Calculated properties

r2SCAN gives rhombohedral Y2BeN2S (R-3m, rhombohedral) a net moment per formula unit of 0.00 μB. PBE gives monoclinic Lu4O4SeS (P2/m, monoclinic) a net magnetic moment of 0.00 μB per formula unit.